First-principles data

r2SCAN predicts that CuMg2O8V2 in P21/c, #14 has a 1D u_rms(Cu) at 0 K of 0.041 Å, a 1D u_rms(Mg) at 0 K of 0.052 Å, a 1D u_rms(V) at 0 K of 0.037 Å and a 1D u_rms(O) at 0 K of 0.056 Å. r2SCAN gives La3MgMn in Pm-3m, #221 a volume per atom of 30.0 Å³/atom. HSE06+D3 gives TlCl2Br in Cm a volume per atom of 30.9 Å³/atom. GAM gives AgAu2Zn4 in R-3m, #166 a volume per atom of 18.4 Å³/atom. r²SCAN+U predicts that MgMn5Ti(PO4)6 in P1 has a C44 of 49.6 GPa, a C55 of 33.3 GPa, a C66 of 41.4 GPa, a C14 of 2.0 GPa, a C15 of -2.7 GPa and a C16 of 12.5 GPa. r2SCAN gives Co2GaSbTa2 in I-42d, #122 a largest squared electromechanical coupling factor for thickness-shear vibration of 2.0 %, a highest e_31,f under substrate clamping of 0.85 C/m2 and a (e_31,f²/ε)_max of 2.8 GPa. r2SCAN gives DyGe2Pt2 in P4/nmm, #129 an avg. Bader vol. (Dy) of 16.8 Å3, an avg. Bader vol. (Pt) of 22.5 Å3 and an avg. Bader vol. (Ge) of 15.0 Å3. r²SCAN+D3(BJ) predicts that As4Se3 in R-3m, #166 (pressurized to 6 GPa) has a volume change of -11.05 %. PET-OMat-S (machine-learned potential) gives Ga3AlN3Sb in P3m1 a volume per atom of 15.2 Å³/atom. r2SCAN gives H7KMn2 in Cmmm, #65 a ρ of 2.770 g/cm3, an average nearest-neighbour interatomic distance of 1.841 Å, a lattice constant a of 5.271 Å, a unit cell dimension b of 9.763 Å, a c of 3.635 Å and a mean first-shell distance ⟨R⟩ for the H site of 1.789 Å. r²SCAN+rVV10 predicts that HgCd2Te3 in Cmc21 (at 300 K) has a frequency at which the normalised accumulated lattice thermal conductivity reaches 50% of 17 cm⁻¹ and a frequency at which the normalised accumulated lattice thermal conductivity reaches 90% of 73 cm⁻¹. PET-MAD-S 1.6+D3(BJ) (machine-learned potential) predicts that HSe2Ta in Cm, #8 has a bulk modulus B_0 of 54 GPa. r²SCAN+rVV10 predicts that H2SeTl2 in C2/m, #12 has an electric field gradient V_zz at Se of -1.42 ×10²¹ V/m² and an asymmetry parameter η of the Se EFG tensor of 0.40. r2SCAN predicts that PtNi3S6 in R-3 (R-3 order with 12% unlike pairs) has a volume per atom of 15.5 Å³/atom. r2SCAN gives Pd2Zn in P2/m, #10 an ε_1 at 633 nm of -9.7 and an imaginary part of the dielectric function at 633 nm of 19. r2SCAN gives CuPtZn2 in I4/mmm, #139 a volume per atom of 13.4 Å³/atom. r2SCAN gives PdPt4Zn2 in R-3m, #166 an average net Bader charge per Pd atom of 0.05 e, an average net Bader charge per Pt atom of -0.33 e and an average net Bader charge per Zn atom of 0.64 e. r²SCAN + spin-orbit coupling predicts that IrMgO6Sr2 in Fm-3m, #225 has a MAE density of 5.71 MJ/m³ and an anisotropy energy E_ani of 4.4 meV per magnetic atom. r2SCAN gives CaScSn2 in Amm2, #38 an avg. Bader vol. (Ca) of 14.6 Å3, an avg. Bader vol. (Sc) of 14.9 Å3 and an avg. Bader vol. (Sn) of 38.6 Å3. r2SCAN predicts that Co2PtNi2 in R-3m has a total magnetic moment per atom of 1.13 μ_B/atom. r2SCAN predicts that Al9La3Pd2 in Immm, #71 has a C44 of 62.2 GPa, a C55 of 71.5 GPa and a C66 of 57.1 GPa. r²SCAN+U+rVV10 shifted to the HSE06 gap predicts that Cr2F12Mg in P-1, #2 has a refractive index in the long-wavelength limit of 1.77, an electronic part of the relative permittivity (ε_el) of 3.12, a n at 589 nm of 1.83, a Δn (long-wavelength limit) of 0.056, a birefringence value (Δn) at λ = 589 nm of 0.067 and a direct absorption edge (α = 1 μm⁻¹) of 2.75 eV. r²SCAN+U gives Ba3HfO9V2 in C2, #5 a volume per atom of 13.2 Å³/atom. PBEsol predicts that NbPRh in Pnma, #62 has a ρ(300 K) of 143.1 μΩ cm. r2SCAN predicts that C3N3Sb2Zr8 in P-3m1, #164 (remark: metallic, and in good metals electrons carry most of the heat) has a K/G of 2.11, a P-wave velocity V_P of 6.45 km/s, a shear wave velocity of 3.47 km/s, an average sound velocity of 3.88 km/s, a Θ_D of 468 K and a κ_ph,min of 1.2 W m⁻¹ K⁻¹. MACE-MPA-0 (machine-learned potential) predicts that B3InN4 in P-4m2, #115 has a volume per atom of 7.9 Å³/atom. r2SCAN predicts that CoGa2Y in Cmmm, #65 has a 4d orbital population per Y atom (occupied states) of 2.0, a mean energy of the filled yttrium 4d states measured from the Fermi level of -2.25 eV, a 3d orbital population per Co atom (occupied states) of 7.9, a mean energy of the filled cobalt 3d states measured from the Fermi level of -1.84 eV, a 4s orbital population per Ga atom (occupied states) of 1.1 and a mean energy of the filled gallium 4s states measured from the Fermi level of -6.72 eV. r2SCAN gives O4SrW in Cmc21, #36 an electron effective mass of 1.30 m₀. r²SCAN+rVV10 gives HgMgSe4Zn2 in I-42m, #121 a κ_L along the highest-κ direction at 300 K (r2SCAN, BTE) of 2.63 W m⁻¹ K⁻¹. r2SCAN gives GeInSr2 in P21/m, #11 an unsigned quadrupole coupling constant (QCC) of Ge of 7.20 MHz and a max. NQR freq. (Ge) of 1.12 MHz. r²SCAN+rVV10 with HSE06 band edges gives Al on Mg's site in Na14Mg2Te9 in P-3 (in the growth that favours it most) (remark: further charges may be stable) a formation energy at the VBM for charge state +1 of -1.35 eV and a formation energy at the VBM for charge state -1 of 4.49 eV. r2SCAN gives FeMoNbV in F-43m, #216 an unscreened plasma frequency of 5.03 eV, an RMS Fermi velocity of 5.04 ×10⁵ m/s, a ρ_0λ product of 10.4 ×10⁻¹⁶ Ω m² and a spin polarization of the current of -9 %.